First-principles data

PET-OMAD-S (machine-learned potential) predicts that Mo3Al [Immm] has a unit cell volume of 120.7 Å³ and a number of atoms in the cell of 8.
SevenNet-0 (machine-learned potential) gives In$_6$ZnGeN$_8$ [P3m1] a volume of the unit cell (16 atoms) of 240.4 Å³ and a volume per atom of 15.03 Å³.